[r2SCAN+rVV10] Ge50Sb15Sn5Te30 glass (remark: a learned potential made the glass; this method failed its lab check; its conductivities tend to be low): k_AF (T = 100 K) = 0.166 W/(m·K), k_AF (T = 150 K) = 0.176 W/(m·K), k_AF (T = 200 K) = 0.180 W/(m·K), k_AF (T = 250 K) = 0.182 W/(m·K), k_AF (T = 400 K) = 0.184 W/(m·K), k_AF (T = 500 K) = 0.185 W/(m·K)
[r2SCAN+rVV10] 68.4SiO2-23Al2O3-8.6B2O3 glass (mol%) (remark: a learned potential made the glass; this method failed its lab check; its conductivities tend to be low): k_AF (T = 100 K) = 0.419 W/(m·K), k_AF (T = 150 K) = 0.594 W/(m·K), k_AF (T = 200 K) = 0.720 W/(m·K), k_AF (T = 250 K) = 0.811 W/(m·K), k_AF (T = 400 K) = 0.974 W/(m·K), k_AF (T = 500 K) = 1.03 W/(m·K)
[r2SCAN+rVV10] 70SiO2-20GeO2-10SrO glass (mol%) (remark: a learned potential made the glass; this method failed its lab check; its conductivities tend to be low): k_AF (T = 100 K) = 0.407 W/(m·K), k_AF (T = 150 K) = 0.542 W/(m·K), k_AF (T = 200 K) = 0.632 W/(m·K), k_AF (T = 250 K) = 0.695 W/(m·K), k_AF (T = 400 K) = 0.808 W/(m·K), k_AF (T = 500 K) = 0.850 W/(m·K)
[r2SCAN+rVV10] As36Ga19Se45 glass (remark: a learned potential made the glass; this method failed its lab check; its conductivities tend to be low): k_AF (T = 100 K) = 0.156 W/(m·K), k_AF (T = 150 K) = 0.169 W/(m·K), k_AF (T = 200 K) = 0.174 W/(m·K), k_AF (T = 250 K) = 0.177 W/(m·K), k_AF (T = 400 K) = 0.180 W/(m·K), k_AF (T = 500 K) = 0.180 W/(m·K)
[r2SCAN+rVV10] Ge29Si24Te31Se16 glass (remark: a learned potential made the glass; this method failed its lab check; its conductivities tend to be low): k_AF (T = 600 K) = 0.166 W/(m·K)
[r2SCAN+rVV10] Sb25Te75 glass (remark: a learned potential made the glass; this method failed its lab check; its conductivities tend to be low): k_AF (T = 600 K) = 0.166 W/(m·K)
[r2SCAN+rVV10] 62.1SiO2-24.2Bi2O3-13.7HfO2 glass (mol%) (remark: a learned potential made the glass; this method failed its lab check; its conductivities tend to be low): k_AF (T = 600 K) = 0.600 W/(m·K)
[r2SCAN+rVV10] amorphous As11Te59Se30 (remark: a learned potential made the glass; this method failed its lab check; its conductivities tend to be low): k_AF (T = 100 K) = 0.124 W/(m·K), k_AF (T = 150 K) = 0.128 W/(m·K), k_AF (T = 200 K) = 0.129 W/(m·K), k_AF (T = 250 K) = 0.130 W/(m·K), k_AF (T = 400 K) = 0.131 W/(m·K), k_AF (T = 500 K) = 0.131 W/(m·K)
[r2SCAN+rVV10] amorphous In55Zn24Sn21 oxide (remark: a learned potential made the glass; this method failed its lab check; its conductivities tend to be low): k_AF (T = 100 K) = 0.445 W/(m·K), k_AF (T = 150 K) = 0.581 W/(m·K), k_AF (T = 200 K) = 0.675 W/(m·K), k_AF (T = 250 K) = 0.738 W/(m·K), k_AF (T = 400 K) = 0.835 W/(m·K), k_AF (T = 500 K) = 0.863 W/(m·K)
[r2SCAN+rVV10] 55.8HfO2-16.3Al2O3-27.9SiO2 glass (mol%) (remark: a learned potential made the glass; this method failed its lab check; its conductivities tend to be low): k_AF (T = 100 K) = 0.345 W/(m·K), k_AF (T = 150 K) = 0.496 W/(m·K), k_AF (T = 200 K) = 0.613 W/(m·K), k_AF (T = 250 K) = 0.700 W/(m·K), k_AF (T = 400 K) = 0.850 W/(m·K), k_AF (T = 500 K) = 0.900 W/(m·K)
[r2SCAN+rVV10] Si0.94Mg0.06O0.384N1.038 glass (remark: a learned potential made the glass; this method failed its lab check; its conductivities tend to be low): k_AF (T = 100 K) = 0.460 W/(m·K), k_AF (T = 150 K) = 0.740 W/(m·K), k_AF (T = 200 K) = 0.956 W/(m·K), k_AF (T = 250 K) = 1.12 W/(m·K), k_AF (T = 400 K) = 1.41 W/(m·K), k_AF (T = 500 K) = 1.51 W/(m·K)
[r2SCAN+rVV10] 46La2O3-54TiO2 glass (mol%) (remark: a learned potential made the glass; this method failed its lab check; its conductivities tend to be low): k_AF (T = 600 K) = 0.885 W/(m·K)
[r2SCAN+rVV10] 56ZnO-44SnO2 glass (mol%) (remark: a learned potential made the glass; this method failed its lab check; its conductivities tend to be low): k_AF (T = 600 K) = 0.892 W/(m·K)
[r2SCAN+rVV10] 86.4TiO2-13.6La2O3 glass (mol%) (remark: a learned potential made the glass; this method failed its lab check; its conductivities tend to be low): k_AF (T = 600 K) = 1.13 W/(m·K)
[r2SCAN+rVV10] 75ZrO2-25Ta2O5 glass (mol%) (remark: a learned potential made the glass; this method failed its lab check; its conductivities tend to be low): k_AF (T = 600 K) = 1.05 W/(m·K)
[r2SCAN+rVV10] Sb26Ge20S49Se5 glass (remark: a learned potential made the glass; this method failed its lab check; its conductivities tend to be low): k_AF (T = 100 K) = 0.149 W/(m·K), k_AF (T = 150 K) = 0.163 W/(m·K), k_AF (T = 200 K) = 0.170 W/(m·K), k_AF (T = 250 K) = 0.174 W/(m·K), k_AF (T = 400 K) = 0.179 W/(m·K), k_AF (T = 500 K) = 0.180 W/(m·K)
[r2SCAN+rVV10] Si0.9Mg0.1O1.478N0.281 glass (remark: a learned potential made the glass; this method failed its lab check; its conductivities tend to be low): k_AF (T = 100 K) = 0.481 W/(m·K), k_AF (T = 150 K) = 0.699 W/(m·K), k_AF (T = 200 K) = 0.854 W/(m·K), k_AF (T = 250 K) = 0.967 W/(m·K), k_AF (T = 400 K) = 1.17 W/(m·K), k_AF (T = 500 K) = 1.24 W/(m·K)
[r2SCAN+rVV10] As14Te54S32 glass (remark: a learned potential made the glass; this method failed its lab check; its conductivities tend to be low): k_AF (T = 600 K) = 0.146 W/(m·K)
[r2SCAN+rVV10] Ge28As26Sb15Se31 glass (remark: a learned potential made the glass; this method failed its lab check; its conductivities tend to be low): k_AF (T = 600 K) = 0.180 W/(m·K)
[r2SCAN+rVV10] 75HfO2-25MgO glass (mol%) (remark: a learned potential made the glass; this method failed its lab check; its conductivities tend to be low): k_AF (T = 600 K) = 0.987 W/(m·K)
[r2SCAN+rVV10] amorphous Sb59S29Te12 (remark: a learned potential made the glass; this method failed its lab check; its conductivities tend to be low): k_AF (T = 600 K) = 0.163 W/(m·K)
[r2SCAN+rVV10] 37.3In2O3-41.8SnO2-11.9Al2O3-9ZnO glass (mol%) (remark: a learned potential made the glass; this method failed its lab check; its conductivities tend to be low): k_AF (T = 600 K) = 0.885 W/(m·K)
[r2SCAN+rVV10] Ge8Sb8Te84 glass (remark: a learned potential made the glass; this method failed its lab check; its conductivities tend to be low): k_AF (T = 600 K) = 0.136 W/(m·K)
[r2SCAN+rVV10] Ge28S56Se16 glass (remark: a learned potential made the glass; this method failed its lab check; its conductivities tend to be low): k_AF (T = 600 K) = 0.174 W/(m·K)